DFT results

- AlInP₂ (I-42d): DFT-PBE volume of the unit cell 374.4 Å³, number of formula units Z 4
- Cu₃Fe (Cmcm): PET-OMat-S (machine-learned potential) (remark: doubtful) volume of the unit cell (16 atoms) 191.7 Å³, volume per atom 11.98 Å³